Simulation summary

[r²SCAN] Ba2B10O17 (P-1, No. 2): cell volume V (58 atoms) = 625.8 Å³, volume per atom = 10.79 Å³
[r2SCAN+rVV10] Ag2HgSnTe4 (I-42m): cell volume V = 533.1 Å³, number of atoms in the cell = 16
[r²SCAN] TiZr3O8 (I-42m, No. 121): cell volume V = 265.8 Å³, number of atoms in the cell = 24
[LDA] IrC2 (Immm, No. 71): cell volume V = 57.27 Å³, number of atoms in the cell = 6
[PBE+D3(BJ)] Sn3HfSe8 (P2/m, No. 10): cell volume V = 304.1 Å³, number of formula units Z = 1
[r2SCAN+U] Na2MnF4 (Pbam): cell volume V = 176.7 Å³, number of atoms in the cell = 14
[PET-OMAD-S+D3(BJ) (machine-learned potential)] Al2Sc2YN5 (Cm, No. 8): cell volume V (20 atoms) = 210.0 Å³
[PBE] Hg3Cs2I8 (Cm, No. 8) (remark: it relaxed far from the starting structure): cell volume V (26 atoms) = 1369 Å³
[PBEsol] AlMo3NbTi (Amm2, No. 38): cell volume V = 186.2 Å³, number of formula units Z = 2, volume per atom = 15.52 Å³
[PET-OMat-S (machine-learned potential)] CaSiGe (R3m, No. 160): cell volume V (hexagonal axes, Z = 3) = 211.4 Å³
[r²SCAN] BiTi2As (P63/mmc, No. 194): cell volume V (8 atoms) = 159.4 Å³
[PBEsol] InSc2YN4 (I-4m2, No. 119): cell volume V (Z = 2) = 197.9 Å³
[SevenNet-0 (machine-learned potential)] Ba6Sr6Pb4S3O (Fmm2): cell volume V = 2910 Å³, number of formula units Z = 4
[PBEsol] LaCoRh (Imma) (remark: not the ground state): cell volume V = 201.7 Å³, number of formula units Z = 4
[PBEsol] Al5In2AsSb4P2 (Cm, No. 8): cell volume V (Z = 2) = 748.9 Å³
[MACE-MPA-0 (machine-learned potential)] Nb2Hf4CN5 (P-3m1, No. 164): cell volume V (Z = 1) = 137.9 Å³
[EAM (force field)] Al3CuCo2 (Cmmm, No. 65): cell volume V (Z = 2) = 158.9 Å³
[r2SCAN+U] Mo2Tl3Cl9 (R3m, No. 160): cell volume V (hexagonal axes) = 1160 Å³, number of formula units Z = 3
[HSE06] InScKCsO4 (P-1, No. 2): cell volume V (Z = 2) = 247.8 Å³
[r2SCAN+D3(BJ)] In2S2BrI (Cm, No. 8): cell volume V = 366.4 Å³, number of atoms in the cell = 12, volume per atom = 30.53 Å³
[LDA] C14 Be2V (P63/mmc): cell volume V = 110.6 Å³, number of atoms in the cell = 12, volume per atom = 9.220 Å³
[r²SCAN] RuBeAl2 (Fm-3m): cell volume V = 202.4 Å³, number of formula units Z = 4, volume per atom = 12.65 Å³
[r2SCAN+U+rVV10] KTiCl3 (Pnma): cell volume V = 493.4 Å³, number of atoms in the cell = 20
[HSE06+D3] Zr3Te2S4 (P3m1, No. 156): cell volume V = 212.0 Å³, number of formula units Z = 1